r2SCAN meta-GGA predicts that GePt6Y2 [No. 12] has a width of hyperbolic range of 0.00 eV and a mean interband ε2 from 800 to 2500 nm of 36.
GGA-PBEsol predicts that Ag2BaSSe3Sn [No. 8] has a density of states within about 0.2 eV of the Fermi level of 0.028 states/eV per atom.
r2SCAN meta-GGA predicts that tetragonal Heusler MnRh2Sb (remark: metallic, and in good metals electrons carry most of the heat) has an electronic thermal conductivity by Wiedemann Franz at 300 K (PBEsol) of 52 W/(m K), a bulk over shear modulus of 2.45, a longitudinal sound speed of 5.22 km/s, a transverse sound speed of 2.68 km/s, a mean sound speed of 3.01 km/s, a Debye temperature of 360 K and a minimum lattice thermal conductivity of 0.96 W/(m K).
r2SCAN meta-GGA predicts that BiFO6Ta2 [No. 74] has an electron effective mass of 0.69 m_e.
r2SCAN+rVV10 with HSE06 band edges predicts that the point defect N_Se in monoclinic As2Se3 [No. 14] (site 4e at 0.13 0.62 0.6) (remark: further charges may be stable) has a transition level above valence band (+1/-1) of 0.42 eV and a transition level below conduction band (+1/-1) of 1.58 eV.
HSE06 hybrid DFT predicts that Cr migration by the interstitial mechanism in Si [Fd-3m] (diamond-cubic, charge +1, unpaired electrons: 5) has a migration barrier (in all three dimensions) of 0.75 eV.
r2SCAN+rVV10 predicts that Hg2IRb [No. 63] has an energy above hull of 90 meV/atom, a cohesive energy of 1.71 eV/atom, a density of 6.83 g/cm³ and a formation energy with spin-orbit coupling of -0.728 eV/atom.
GGA-PBEsol predicts that Mg3IrO6 [R-3] (-1% biaxial strain in the (0001) plane) has a density of states within about 0.4 eV of the Fermi level of 0.616 states/eV per atom, an energy relative to the unstrained cell of 1.683 meV/atom and a mean in-plane stress, positive in tension of -2.317 GPa.
r2SCAN meta-GGA gives B2Fe5MnNb2 [No. 127] a states at the Fermi level per eV per atom of its element (Nb 4d) of 0.46, a states at the Fermi level per eV per atom of its element (Mn 3d) of 0.65, a states at the Fermi level per eV per atom of its element (Fe 3d) of 0.87 and a states at the Fermi level per eV per atom of its element (B 2p) of 0.13.
r2SCAN meta-GGA gives Hf6Mn11Nb2 [No. 187] a shear modulus of 80 GPa and a Young's modulus of 187 GPa.
r2SCAN meta-GGA predicts that CuS2Y [No. 10] has an energy above hull of 7 meV/atom, a cohesive energy of 5.08 eV/atom and a density of 4.40 g/cm³.
r2SCAN meta-GGA predicts that SiZr2 [No. 140] (at 300 K) has a median free path (heat carriers) of 190 nm, a median speed (heat carriers) of 3.5 km/s and a median lifetime (heat carriers) of 52 ps.